First-principles data

- ScGa<sub>7</sub>N<sub>8</sub> [Cm], gallium vacancy (V<sub>Ga</sub>), site 4b at 0.34 0.25 0.17: DFT-HSE06 (remark: further charges may be stable) (3-/2-) defect level above the top of the valence band 2.43 eV, (3-/2-) defect level below the bottom of the conduction band 0.96 eV
- K2NiF4-type calcium orthosilicate, fluorine substitutional on oxygen (F<sub>O</sub>), site 4e at 0 0 0.16: r²SCAN with HSE06 band edges (remark: further charges may be stable) (-/+) defect level above the top of the valence band 5.49 eV, (-/+) defect level below the bottom of the conduction band 0.64 eV
- MgBeO<sub>2</sub> [Pna2<sub>1</sub>], oxygen vacancy (V<sub>O</sub>), site 4a at 0.11 0.15 0.43: DFT-HSE06 (remark: further charges may be stable) (+/2+) defect level above the top of the valence band 3.24 eV, (+/2+) defect level below the bottom of the conduction band 3.31 eV, (0/+) defect level above the top of the valence band 4.02 eV, (0/+) defect level below the bottom of the conduction band 2.53 eV
- Ag<sub>2</sub>ScInO<sub>4</sub> [P-3m1], scandium vacancy (V<sub>Sc</sub>): r²SCAN with HSE06 band edges (remark: further charges may be stable) (-/+) defect level above the top of the valence band 0.23 eV, (-/+) defect level below the bottom of the conduction band 1.95 eV, (3-/2-) defect level above the top of the valence band 1.32 eV, (3-/2-) defect level below the bottom of the conduction band 0.85 eV
- LiInMo<sub>3</sub>O<sub>8</sub> [P3m1], vanadium substitutional on lithium: DFT-HSE06 (remark: further charges may be stable) (2+/3+) defect level above the top of the valence band 0.11 eV, (2+/3+) defect level below the bottom of the conduction band 2.57 eV, (+/2+) defect level above the top of the valence band 1.34 eV, (+/2+) defect level below the bottom of the conduction band 1.34 eV
- β-Ga2O3 [C2/m], S on O's site next to Ti on Ga's site: DFT-r2SCAN (remark: S_O–Ti_Ga(+5) may not be converged) (3+/5+) defect level above the top of the valence band 0.08 eV
- tungstia [P2<sub>1</sub>/c], cobalt interstitial defect (Co<sub>i</sub>): r²SCAN with HSE06 band edges (remark: further charges may be stable) (-/0) defect level above the top of the valence band 2.91 eV
- cadmium diphosphide [Pna2<sub>1</sub>], silicon substitutional on phosphorus (Si<sub>P</sub>), site 4a at 0.12 0.44 0.35: r²SCAN with HSE06 band edges (0/+) defect level above the top of the valence band 0.07 eV, (0/+) defect level below the bottom of the conduction band 2.05 eV, (-/0) defect level above the top of the valence band 0.67 eV, (-/0) defect level below the bottom of the conduction band 1.44 eV
- cubic scandium sesquioxide, scandium vacancy (V<sub>Sc</sub>): DFT-HSE06 (remark: the host may rearrange around v_Sc(+2); the host may rearrange around v_Sc(+1); a lower state of v_Sc(+2) may be missing) (+/2+) defect level above the top of the valence band 0.69 eV, (+/2+) defect level below the bottom of the conduction band 5.01 eV
- hafnon (hafnium(IV) silicate), aluminum–vacancy complex (Al<sub>Si</sub>–V<sub>O</sub>): DFT-HSE06 (2-/-) defect level above the top of the valence band 6.87 eV, (2-/-) defect level below the bottom of the conduction band 0.37 eV, (3-/2-) defect level above the top of the valence band 6.96 eV, (3-/2-) defect level below the bottom of the conduction band 0.28 eV
- trilithium niobate [I-43m], niobium-on-lithium antisite defect (Nb<sub>Li</sub>): DFT-HSE06 (3-/2-) defect level above the top of the valence band 5.19 eV, (3-/2-) defect level below the bottom of the conduction band 0.46 eV, (4-/3-) defect level above the top of the valence band 5.49 eV, (4-/3-) defect level below the bottom of the conduction band 0.15 eV
- Mg<sub>2</sub>ZnSe<sub>2</sub>S [Cmc2<sub>1</sub>], selenium-on-sulfur antisite defect (Se<sub>S</sub>): r²SCAN with HSE06 band edges (remark: Its formation energy is below zero at every Fermi level, so either the crystal takes up this defect in bulk, or a competing phase that would limit it isn't listed) (0/+) defect level above the top of the valence band 0.03 eV, (0/+) defect level below the bottom of the conduction band 3.50 eV
- In<sub>2</sub>AsP [I-42d], oxygen substitutional on arsenic (O<sub>As</sub>): r²SCAN+rVV10 with HSE06 band edges (0/+) defect level above the top of the valence band 0.81 eV, (0/+) defect level below the bottom of the conduction band 0.09 eV
- luzonite-type InGa<sub>3</sub>As<sub>4</sub>, arsenic vacancy (V<sub>As</sub>): r²SCAN+rVV10 with HSE06 band edges (0/+) defect level above the top of the valence band 0.54 eV, (0/+) defect level below the bottom of the conduction band 0.45 eV, (-/0) defect level above the top of the valence band 0.71 eV, (-/0) defect level below the bottom of the conduction band 0.28 eV, (2-/-) defect level above the top of the valence band 0.96 eV, (2-/-) defect level below the bottom of the conduction band 0.04 eV
- Ba<sub>4</sub>AgAuO<sub>6</sub> [Cmcm], oxygen vacancy (V<sub>O</sub>), site 8f at 0 0.27 0.61: DD-RSH-CAM (remark: further charges may be stable) (0/+) defect level above the top of the valence band 1.52 eV, (0/+) defect level below the bottom of the conduction band 2.42 eV
- Ag2Al2SeS3 [C2], S vacancy, site 4c at 0.25 0.27 0.7: DD-RSH-CAM (0/2+) defect level above the top of the valence band 1.46 eV, (0/2+) defect level below the bottom of the conduction band 2.11 eV, (-/0) defect level above the top of the valence band 2.95 eV, (-/0) defect level below the bottom of the conduction band 0.62 eV, (2-/-) defect level above the top of the valence band 3.51 eV, (2-/-) defect level below the bottom of the conduction band 0.06 eV
- MgCdTe<sub>2</sub> [Pmc2<sub>1</sub>], cadmium-on-tellurium antisite defect (Cd<sub>Te</sub>): DFT-HSE06 (+/2+) defect level above the top of the valence band 1.31 eV, (+/2+) defect level below the bottom of the conduction band 1.11 eV, (0/+) defect level above the top of the valence band 1.43 eV, (0/+) defect level below the bottom of the conduction band 0.99 eV, (-/0) defect level above the top of the valence band 2.08 eV, (-/0) defect level below the bottom of the conduction band 0.34 eV
- Zr<sub>3</sub>GeO<sub>8</sub> [I-42m], oxygen self-interstitial (O<sub>i</sub>): r²SCAN with HSE06 band edges (2-/0) defect level above the top of the valence band 2.31 eV, (2-/0) defect level below the bottom of the conduction band 3.41 eV
- tetragonal germanium(IV) oxide, antimony–hydrogen complex (Sb<sub>Ge</sub>–H<sub>i</sub>): DFT-r2SCAN (remark: at or just beyond a band edge in HSE06) (0/2+) defect level above the top of the valence band 2.85 eV
- Ba<sub>3</sub>As<sub>2</sub>P<sub>4</sub>O<sub>16</sub> [C2/c], oxygen vacancy (V<sub>O</sub>), site 8f at 0.18 0.16 0.46: r²SCAN with HSE06 band edges (remark: further charges may be stable) (0/2+) defect level above the top of the valence band 2.75 eV, (0/2+) defect level below the bottom of the conduction band 3.42 eV
- wolframite InTaO4 [P2/c], Mg on In's site: DFT-HSE06 (remark: further charges may be stable) (0/+) defect level above the top of the valence band 0.33 eV, (0/+) defect level below the bottom of the conduction band 4.97 eV, (-/0) defect level above the top of the valence band 0.80 eV, (-/0) defect level below the bottom of the conduction band 4.50 eV
- TlNdS<sub>2</sub> [R-3m], hydrogen interstitial defect (H<sub>i</sub>): r²SCAN+rVV10 with HSE06 band edges (remark: 4f levels left out) (-/+) defect level above the top of the valence band 0.82 eV, (-/+) defect level below the bottom of the conduction band 1.33 eV
- lead zirconate titanate 50/50 [R3m], fluorine substitutional on oxygen (F<sub>O</sub>), site 9b at 0.17 0.83 0.29: DFT-HSE06 (remark: further charges may be stable) (0/+) defect level above the top of the valence band 3.10 eV, (0/+) defect level below the bottom of the conduction band 0.81 eV
- thorium nitride iodide [P4/nmm], tellurium substitutional on iodine (Te<sub>I</sub>): DFT-HSE06 (0/3+) defect level above the top of the valence band 0.72 eV, (0/3+) defect level below the bottom of the conduction band 3.00 eV, (-/0) defect level above the top of the valence band 1.01 eV, (-/0) defect level below the bottom of the conduction band 2.70 eV